Calculated properties

Task: estimate the r²SCAN result for RbZnBrCl2 (P21/m).
Answer: r2SCAN-calculated gap in the absence of spin-orbit effects 4.79 eV

Task: estimate the optB88-vdW result for Rh$_{4}$Zn$_{3}$Sb (#139) (remark: doubtful: it includes the strain energy of another functional's geometry).
Answer: ΔE$_{f}$ -0.3 eV atom⁻¹

Q: What does r²SCAN give for CuGePS (R3m)?
A: The theoretical density is 4.42 g/cm3, the ΔE vs. competing phases is -13 meV per atom, the cohesive energy of the solid is 3.82 eV atom⁻¹ and the density of states at the Fermi energy is 0.02 per eV per atom.

Task: estimate the r2SCAN+U result for Ca$_{2}$FeTa$_{2}$O$_{8}$ (#15).
Answer: Fe 3d PDOS per atom integrated over occupied states 6.1, occupied Fe 3d band centre relative to the VBM -3.28 eV, Ta 5d PDOS per atom integrated over occupied states 2.4, occupied Ta 5d band centre relative to the VBM -5.04 eV, O 2p PDOS per atom integrated over occupied states 5.1 and occupied O 2p band centre relative to the VBM -3.69 eV

Q: What does MS2 give for BaCuTeF (#129)?
A: The ΔE$_{f}$ is -2.0 eV atom⁻¹.

Task: estimate the r²SCAN result for PrAsSe (#129).
Answer: electric field gradient V$_{zz}$ at As -36.2 ×10²¹ V/m², electric field gradient asymmetry η at the arsenic nucleus 0.00, modulus of the arsenic nuclear quadrupole coupling e²Qq/h 272 MHz, highest zero-field quadrupole resonance frequency of the As nuclei 136 MHz, electric field gradient V$_{zz}$ at Se -3.85 ×10²¹ V/m² and electric field gradient asymmetry η at the selenium nucleus 0.00

Task: estimate the r2SCAN+rVV10 result for monoclinic K2TlPaS4 (P2/m, no. 10).
Answer: K 3p PDOS per atom integrated over occupied states 6.0, occupied K 3p band centre relative to the VBM -13.70 eV, Tl 6s PDOS per atom integrated over occupied states 1.9, occupied Tl 6s band centre relative to the VBM -3.79 eV, Tl 6p PDOS per atom integrated over occupied states 1.0 and Pa 6d PDOS per atom integrated over occupied states 2.7

Q: What does r²SCAN give for the YPdSi(001) surface (#59) (top layer Pd, then Si and Y)?
A: The half the trace of the surface stress tensor (tensile positive) is 1.8 N/m.